PtCaSi [F-43m, cubic] / r2SCAN / unit cell volume (12 atoms) 253.3 Å³
CdAc2K3O6 [C2/m, monoclinic] / r2SCAN / unit cell volume (24 atoms) 443.0 Å³
MgCdSTe [Pmm2, orthorhombic] / LDA / unit cell volume 111.9 Å³ / number of formula units Z 1 / volume per atom 27.98 Å³
V2OS3 [P21/m] / r2SCAN / unit cell volume 213.1 Å³ / number of atoms in the cell 12
MgLiCsS2 [I-4m2, tetragonal] / HSE06 / unit cell volume 249.7 Å³ / number of formula units Z 2
Zr2CaPbO6 [P4/mmm, tetragonal] / PBE / unit cell volume 144.2 Å³ / number of atoms in the cell 10 / volume per atom 14.42 Å³
hafnium titanate (HfTiO4) [P21/m, monoclinic] / PBEsol / unit cell volume (12 atoms) 126.3 Å³
LaLuV2O8 [I-4m2] / PBEsol / unit cell volume (24 atoms) 327.8 Å³ / volume per atom 13.66 Å³
half-Heusler BiCoZr / r2SCAN / unit cell volume 236.5 Å³ / number of formula units Z 4
Ag7Al [Fmmm] / HSE06 / unit cell volume 555.0 Å³ / number of atoms in the cell 32
PtCaTl2O6 [P21/c, monoclinic] / r2SCAN / unit cell volume 260.0 Å³ / number of atoms in the cell 20 / volume per atom 13.00 Å³
NiPt2Ti2ZrGe3 [Cm, monoclinic] / r2SCAN / unit cell volume 312.3 Å³ / number of formula units Z 2
Al2AsSb [P-4m2, tetragonal] / rSCAN / unit cell volume 104.3 Å³ / number of formula units Z 1
In3P2Sb [P3m1] / PET-OMat-S (machine-learned potential) / unit cell volume 177.7 Å³ / number of formula units Z 1 / volume per atom 29.62 Å³
ZrIn2Se3 [P21/m, monoclinic] / r2SCAN+rVV10 / unit cell volume (Z = 2) 325.9 Å³
Ag2CaF6 [P-1, triclinic] / r2SCAN+rVV10 / unit cell volume (Z = 1) 120.9 Å³
WO2 [R3m] / r2SCAN+D3(BJ) / unit cell volume (hexagonal axes) 102.9 Å³ / number of formula units Z 3
Na3AuCo4O8 [Imm2] / HSE06 / unit cell volume 322.6 Å³ / number of atoms in the cell 32 / volume per atom 10.08 Å³
Al5NiPdSr [Imm2, orthorhombic] / r2SCAN+rVV10 / unit cell volume 288.1 Å³ / number of formula units Z 2
AlAgSSe [R3m, rhombohedral] / LDA / unit cell volume (hexagonal axes, 12 atoms) 266.6 Å³
orthorhombic NiGe [Pnma] / PBE / unit cell volume 109.6 Å³ / number of formula units Z 4
InMn3Cs3AsF9 [C222, orthorhombic] / HSE06 / unit cell volume 1218 Å³ / number of atoms in the cell 68 / volume per atom 17.91 Å³
Al6P3As2Sb [C2, monoclinic] / SevenNet-0 (machine-learned potential) / unit cell volume 548.4 Å³ / number of atoms in the cell 24 / volume per atom 22.85 Å³
Ni3Pt2Ir2 [C2/m, monoclinic] / PBEsol / unit cell volume (Z = 2) 180.9 Å³ / volume per atom 12.92 Å³
Ti2Co2GeSi [Pmn21] / PBE / unit cell volume 161.4 Å³ / number of formula units Z 2
Li8Se3S [Pm-3m] / PET-OMAD-S (machine-learned potential) / unit cell volume (12 atoms) 202.5 Å³
BeGeAs2 [Pmc21, orthorhombic] / r2SCAN / unit cell volume (8 atoms) 158.2 Å³
solongoite Ca2B3O8H4Cl / r2SCAN / unit cell volume 720.7 Å³ / number of atoms in the cell 72
Y3InC2 [Pmmn] / r2SCAN / unit cell volume (Z = 4) 509.3 Å³ / volume per atom 21.22 Å³
dilithium peroxide (LiO) [Immm, orthorhombic] / vdW-DF2 / unit cell volume (8 atoms) 71.74 Å³
TlGeF3 [P21/m, monoclinic] / r2SCAN+rVV10 / unit cell volume 185.5 Å³ / number of formula units Z 2 / volume per atom 18.55 Å³
W2S3Se [P3m1, trigonal] / LDA / unit cell volume 106.0 Å³ / number of atoms in the cell 6